Calculations on BeSe [P42/mnm] with the study of doping limits (r2SCAN, against HSE06's band edges) yield an n-type Fermi-level pinning position below the conduction band edge of 0.83 eV and a p-type Fermi level limit above Ev of -0.58 eV. Calculations on SrCuZn3 [Cmcm] with r2SCAN yield a ratio of absorption cross-section to particle volume for a small sphere suspended in water at wavelengths of 400 to 700 nm of 20 μm²/μm³ and a ratio of absorption cross-section to particle volume for a small sphere suspended in water at wavelengths of 700 to 1350 nm of 3.3 μm²/μm³. Calculations on PbZrSe3 [Pm-3m] with r2SCANh+SOC yield a calculated min. direct gap of 0.675 eV and a median optical excitation energy of 2.382 eV. Calculations on a substitutional N impurity at the O site (N_{O}) in neodymium metaborate [C2/c] (Wyckoff position 8f (0.11, 0.11, 0.71), at the chemical potential limit most favorable to the defect) with r2SCAN with HSE06 band edges yield a formation energy (EF = Eg/2) of 1.52 eV. Calculations on zirconium niobium germanide (ZrNb2Ge) [Cmcm] with r2SCAN yield an orbital-resolved DOS at EF for Zr 4d (eV⁻¹ per Zr atom) of 0.57, an orbital-resolved DOS at EF for Nb 4d (eV⁻¹ per Nb atom) of 0.60, an orbital-resolved DOS at EF for Ge 4s (eV⁻¹ per Ge atom) of 0.007 and an orbital-resolved DOS at EF for Ge 4p (eV⁻¹ per Ge atom) of 0.11. Calculations on iron thallium oxide (Fe2TlO3) [Cmcm] with PBEsol yield a total magnetic moment per atom of 0.83 μB per atom. Calculations on Cd4Zn3S6Se [R3m] with HSE06 (remark: without LO-TO splitting) yield a highest optical phonon frequency at Γ of 332 cm⁻¹. Calculations on intermetallic Mg5Bi [Pmmn] with r2SCAN yield a shear modulus of elasticity of 16.1 GPa, a modulus of elasticity in tension of 42.7 GPa, a negative ratio of transverse to axial strain of 0.33, a theoretical density of 3.85 g/cm3, a bulk modulus of 41.1 GPa and an A^U of 0.49. Calculations on Tm2OS2 [P21/c] with r2SCAN yield a dimensionless Fröhlich coupling strength for electrons of 3.29, a binding energy of the electron polaron of 151 meV, a polaron mass for electrons of 5.9 m_e, a valence-band Fröhlich constant of 2.02 and a polaron binding energy Ep (holes) of 92 meV. Calculations on Nb2CS2/SnS monolayer with r2SCAN+rVV10 yield a work of separation without relaxation of 0.408 J/m2, an out-of-plane spacing between the 2D layer and the electrode of 2.996 angstrom, a work function Φ of the contact of 5.797 eV and a vacuum level shift on adding the 2D layer of -0.877 eV. With PBEsol, we obtain for silver thallium titanium sulfide (Ag3TlTiS4) [P-43m] a formation energy from the elements of -0.57 eV atom⁻¹. Calculations on LaPS4 [I41/acd] with r2SCAN+rVV10 (remark: without LO-TO splitting) yield a highest optical phonon frequency at Γ of 589 cm⁻¹. Calculations on Pbcn Mo2C(101) on C2/c Y2SiO5(10-1) with r2SCAN+rVV10 with HSE06 band edges (remark: this method failed a lab check: a barrier's change between two metals on one substrate) yield a Schottky barrier Φn of 1.78 eV and a Schottky barrier Φp of 4.78 eV. Calculations on copper zinc tin selenide (CuZn2SnSe4) [I-42m] with r2SCAN+rVV10 yield a second-order elastic constant C11 of 73.9 GPa, a second-order elastic constant C12 of 52.9 GPa, a second-order elastic constant C13 of 52.5 GPa, a second-order elastic constant C33 of 76.5 GPa, a second-order elastic constant C44 of 10.2 GPa and a second-order elastic constant C66 of 13.7 GPa. Calculations on a neutral Sb-on-As antisite (Sb_{As}) (site 1 of 2) in In4Al4As3Sb5 [Cm] (simulation box of 32 atoms) with r2SCAN+SOC yield a calculated largest spacing between adjacent energy levels near the Fermi level of 0.517 eV and a calculated energy of the lowest unoccupied state relative to the highest occupied state of 0.517 eV. Calculations on Zn2SSe [I-42d] (biaxially strained by +0.5% in the (110) plane) with PBEsol (remark: without LO-TO splitting) yield a highest optical phonon frequency at Γ of 311 cm⁻¹. Calculations on Si6Ge5C [P31m] with r2SCAN yield a G_Hill of 73.91 GPa, a modulus of elasticity (Hill average) of 177.0 GPa, an energy relative to the composition-weighted average of SiC and SiGe in their P63mc forms of 120.8 meV/atom, a Poisson's ratio (Voigt–Reuss–Hill average) of 0.197, an empirical-model Hv of 11.16 GPa and an isotropic aggregate VP of 7.029 km/s. With HSE06, we obtain for O on N's site next to interstitial H in Si2N2O [Cmc21] (remark: the host may rearrange around O_N–H_i(-2)) a total spin moment for q = -2 of 0 μB. Calculations on intermetallic Mg4PdAg2In [R-3m] with r2SCAN yield an unscreened free-carrier plasma energy ħω_p of 7.28 eV, a lowest unscreened intraband plasma energy over electric-field directions of 7.06 eV, a lowest-energy plasmon of 10.40 eV, a −Re(ε)/Im(ε) at a wavelength of 633 nm of 1.1, an αs (opaque sample) of 22 % and a T_vis of a 10 nm film of 20 %. With r2SCAN+SOC, we obtain for scandium cobalt carbide (ScCoC2) [P4/nmm] (remark: The undoped crystal's own electrons and holes change the coefficient by 10 μV/K or more up to 10²⁰ per cm³ at 300 K, up to 10²¹ at 600 K and up to 10²¹ at 900 K, and the second set's often at heavier doping and lower temperature too. Those values, of which some even have their sign reversed, hang on the overlap, and on giving electrons and holes the same relaxation time. r2SCAN can close a real gap) a Seebeck coefficient S of the undoped material at 300 K of -9 μV K⁻¹, a Seebeck coefficient S of the undoped material at 600 K of -13 μV K⁻¹ and a Seebeck coefficient S of the undoped material at 900 K of -14 μV K⁻¹. Calculations on bismuth hafnium sulfide (Bi2HfS5) [Cmcm] with r2SCAN+rVV10 yield a formation energy from the elements of -0.83 eV atom⁻¹. With r2SCAN, we obtain for intermetallic YMg6Ag4 [P-6m2] a Bader partial charge averaged over Y sites of 1.59 e, a Bader partial charge averaged over Mg sites of 1.41 e and a Bader partial charge averaged over Ag sites of -2.52 e. Calculations on Al2SbAs [I-42d] with GW (G0W0@r2SCAN) yield a calculated direct band gap of 2.12 eV, a quasiparticle weight at the valence band maximum of 0.78, a quasiparticle weight at the conduction band minimum of 0.80, a calculated band gap including spin-orbit coupling of 1.99 eV and a calculated spin-orbit-corrected direct band-gap energy of 1.99 eV. Calculations on yttrium copper indium selenide (Y2CuInSe4) [Cmcm] with r2SCAN+rVV10 yield a n(Y 4d) per atom summed over filled states of 1.8, a n(Cu 3d) per atom summed over filled states of 9.7, a VBM-referenced center of mass of the occupied Cu 3d partial DOS of -2.38 eV, a n(In 5s) per atom summed over filled states of 1.9, a VBM-referenced center of mass of the occupied In 5s partial DOS of -3.23 eV and a n(In 5p) per atom summed over filled states of 1.0. With r2SCAN with HSE06 band edges, we obtain for a PdCu3 contact to InAs(110) (remark: this method failed its lab check) a Schottky barrier Φn of -0.43 eV and a Schottky barrier Φp of 0.68 eV. Calculations on Li2Ba3PaO6 [P-3m1] with r2SCAN yield a n(O 2p) per atom summed over filled states of 5.0 and an occupied O 2p band centre relative to EF of -4.30 eV. With r2SCAN, we obtain for a (112)-oriented InPS4 surface [I-4] (S-terminated, with 2 S beneath, from the bulk band edges) a CBM depth below vacuum of 4.40 eV. Calculations on AlB2-type YB2 [P6/mmm] with r2SCAN yield a root mean square atomic displacement (Y, ∥ c, 298 K) of 0.058 angstrom, a root-mean-square displacement of yttrium perpendicular to the c axis at 298 K of 0.053 angstrom, a root mean square atomic displacement (B, ∥ c, 298 K) of 0.068 angstrom and a root-mean-square displacement of boron perpendicular to the c axis at 298 K of 0.066 angstrom. With r2SCAN shifted to the HSE06 gap, we obtain for BaTc2F11 [I4/mcm] a calculated blueshift of the absorption onset from the bandgap of 0.01 eV, a photon energy hν at the 10 per micron onset of direct absorption of 0.68 eV and a direct absorption coefficient at 589 nm of 0.00 per μm. Calculations on intermetallic TiV4Mo [F-43m] with r2SCAN yield a DOS(EF) of 1.86 per eV per atom. Calculations on a substitutional Co impurity at the Mg site (Co_{Mg}) in magnesium cadmium selenide (Mg2CdSe3) [Cc] (Wyckoff site 4a, x = 0, y = 0.08, z = 0) with r2SCAN+rVV10 with HSE06 band edges yield an unpaired electron number in the q = +1 state of 4, an unpaired electron number in the q = 0 state of 3 and an unpaired electron number in the q = -1 state of 2. With optB88-vdW, we obtain for Mg4RhAu2Ag [R-3m] an electronic density of states near the Fermi level (within about 0.4 eV) of 0.329 states/eV per atom.